Task: estimate the DFT-r2SCAN result for NaH₂PO₄·H₂O (No. 33).
Answer: single-crystal elastic constant C11 64.6 GPa, single-crystal elastic constant C12 27.4 GPa, single-crystal elastic constant C13 20.2 GPa, single-crystal elastic constant C22 68.5 GPa, single-crystal elastic constant C23 23.7 GPa and single-crystal elastic constant C33 47.8 GPa

Task: estimate the DFT-r2SCAN result for neutral antisite copper on the titanium sublattice (8-fold site) in Ti-Co-Cu compound Ti₃Co₄Cu (No. 166) (simulation box of 32 atoms).
Answer: average DOS within approximately ±0.4 eV of the Fermi level 0.570 states/eV per atom

Task: estimate the DFT-r2SCAN result for Ga2Al3O8 (C2/m).
Answer: shear modulus of elasticity 86.6 GPa, Young's modulus (Y) 226 GPa, Poisson's coefficient ν 0.30, density ρ 4.57 g cm⁻³, bulk modulus of elasticity 191 GPa and universal elastic anisotropy (AU) 1.4

Task: estimate the DFT-r2SCAN result for Co₆Ge₂P (No. 189).
Answer: Co–P nearest-neighbor distance 2.22 angstrom and Co–Ge nearest-neighbor distance 2.29 angstrom

Task: estimate the DFT-r2SCAN result for scandium palladium phosphide (Sc₂Pd₈P) (No. 71).
Answer: average QTAIM atomic volume of Sc 9.9 Å³, average QTAIM atomic volume of Pd 17.6 Å³ and average QTAIM atomic volume of P 12.4 Å³

Task: estimate the DFT-r2SCAN result for the La-Ni-Ag compound LaNiAg (No. 63).
Answer: shear modulus of elasticity 22.8 GPa, Young's modulus (Y) 61.5 GPa, Poisson's coefficient ν 0.35, density ρ 7.96 g cm⁻³, bulk modulus of elasticity 67.4 GPa and universal elastic anisotropy (AU) 0.29

Q: What does DFT (LDA) give for HgCdSeTe (I212121)?
A: The enthalpy of formation is -0.28 eV/atom.

Q: What does DFT-r2SCAN give for Tb2Ni2Al (Immm)?
A: The shortest Ni–Ni distance is 2.52 angstrom, the Ni–Al nearest-neighbor distance is 2.53 angstrom and the Tb–Ni nearest-neighbor distance is 2.86 angstrom.

Q: What does DFT-r2SCAN give for the Sr-Pt-Zn compound Sr₃Pt₄Zn₇ (No. 12)?
A: The D(EF) with spin-orbit interaction is 0.42 per eV per atom.

Q: What does MACE-MPA-0 (machine-learned potential) give for indium chromium oxide (In₂CrO₆) (No. 121)?
A: The C44 is 26.37 GPa, the Voigt-Reuss-Hill Poisson ratio ν_VRH is 0.366, the speed of sound (longitudinal, polycrystalline) is 5.766 km/s, the polycrystalline transverse sound velocity is 2.647 km/s and the Debye temperature derived from elastic moduli is 379.2 K.

Task: estimate the DFT-r2SCAN result for the (0001) face of CrSi2-type tantalum digermanide.
Answer: specific surface energy 1.85 J m⁻²

Q: What does DFT-r2SCAN give for CaPtIrO6 (P-31c)?
A: The calculated band gap Eg is 0.59 eV.

Task: estimate the DFT-r2SCAN result for the Ba-Pt-Ag-In compound Ba₂Pt₄AgIn₃ (No. 115).
Answer: plasma energy ħω_p 4.14 eV, Fermi velocity vF (rms) 5.79 ×10⁵ m/s, ρ0λ product 17.7 ×10⁻¹⁶ Ω m², ħω_p,min 2.85 eV, largest intraband plasma frequency 4.65 eV and ρλ product along the best axis 14.3 ×10⁻¹⁶ Ω m²

Task: estimate the DFT-r2SCAN result for the Ni-Cu-Al compound NiCuAl (No. 63).
Answer: shear modulus of elasticity 64.9 GPa, Young's modulus (Y) 173 GPa, Poisson's coefficient ν 0.33, density ρ 7.07 g cm⁻³, bulk modulus of elasticity 170 GPa and universal elastic anisotropy (AU) 5.1

Task: estimate the r2SCAN with spin–orbit coupling result for C₁₁H₉NO₄ (No. 4).
Answer: spin splitting of the valence band 1 meV and conduction band spin-splitting energy 0.00 meV

Task: estimate the DFT-r2SCAN result for Mg2Au6ZnAl (P-1).
Answer: real permittivity ε′ at 633 nm -16 and imaginary relative permittivity (2nk) at 633 nm 17